DFT results

With GFN1-xTB (tight binding), we obtain for monoclinic RuCo3Si8 (#12) a unit-cell volume of 345.0 Å³ and a number of atoms in the cell of 24. With TM, we obtain for tetragonal Zr2Sn (#129) a cell volume of 135.4 Å³ and a number of atoms in the cell of 6. Calculations on Na2AgSb (Cmcm) with DFT (r2SCAN) yield a unit cell volume of 417.6 Å³ and a number of atoms in the cell of 16. Calculations on Mg4La6BC (C2/m) with DFT (PBEsol) yield a cell volume of 660.7 Å³, a number of formula units Z of 2 and a volume per atom of 27.53 Å³. With r2SCAN+D4, we obtain for S3Cl (P-1) a volume of the unit cell of 208.4 Å³ and a number of atoms in the cell of 8. With rev-vdW-DF2, we obtain for vacancy-ordered double perovskite rubidium hexaiodoplatinate a unit cell volume of 1400 Å³ and a number of formula units Z of 4. Calculations on tetragonal Ta5WCo4 (#123) with r2SCAN+rVV10 yield a unit cell volume (10 atoms) of 144.4 Å³. With DFT (r2SCAN), we obtain for orthorhombic NbMo2GaB4 (#47) a cell volume of 82.88 Å³, a number of formula units Z of 1 and a volume per atom of 10.36 Å³. With DFT (PBEsol), we obtain for tetragonal silver zinc phosphate (AgZnPO4) (#82) a unit cell volume (14 atoms) of 196.4 Å³. With r2SCAN+rVV10, we obtain for orthorhombic Mg4Te3S (#25) a unit-cell volume of 242.2 Å³ and a number of atoms in the cell of 8. With revPBE+D3, we obtain for rhombohedral antimony telluride (Sb2Te3) (#166) a unit cell volume (hexagonal axes) of 505.6 Å³ and a number of formula units Z of 3. With DFT (PBEsol), we obtain for orthorhombic CaRuGa2 (#62) a unit-cell volume (Z = 4) of 295.2 Å³. With r2SCAN+rVV10, we obtain for monoclinic Hg2Zn3(CN)4Cl2 (#8) a conventional cell volume of 758.7 Å³ and a number of formula units Z of 2. Calculations on tetragonal Y3Si2 (#127) with DFT (r2SCAN) yield a volume of the conventional unit cell (Z = 2) of 238.6 Å³. Calculations on cubic Co3Si7 (#229) with DFT (r2SCAN) yield a volume of the unit cell of 494.8 Å³ and a number of atoms in the cell of 40. Calculations on triclinic TcSi7O16 (#1) with DFT (r2SCAN) yield a cell volume (24 atoms) of 369.6 Å³. With SevenNet-0 (machine-learned potential), we obtain for TiAuAl2 (P4/mmm) a cell volume V of 64.94 Å³ and a number of formula units Z of 1. Calculations on Li2AgGe (R-3m) with SevenNet-l3i5 (machine-learned potential) yield a unit cell volume (hexagonal axes) of 747.5 Å³ and a number of atoms in the cell of 48. With DFT (r2SCAN), we obtain for ScRh4In3 (I4/mmm) a unit cell volume of 262.2 Å³ and a number of formula units Z of 2. Calculations on cubic trivanadium silicide with DFT (PBEsol) yield a unit cell volume of 100.4 Å³, a number of formula units Z of 2 and a volume per atom of 12.55 Å³. Calculations on monoclinic NaSbSeS (#10) with optB88-vdW yield a volume of the conventional unit cell of 196.5 Å³ and a number of atoms in the cell of 8. With DFT (r2SCAN), we obtain for orthorhombic Ca2Pt2Si3 (#63) a unit cell volume (28 atoms) of 513.0 Å³. Calculations on TlMnVBr6 (C2) with r2SCAN+U+rVV10 yield a cell volume of 561.1 Å³ and a number of formula units Z of 2. Calculations on tetragonal ZrTiSi (#139) with DFT (r2SCAN) yield a volume of the unit cell of 210.8 Å³ and a number of formula units Z of 4.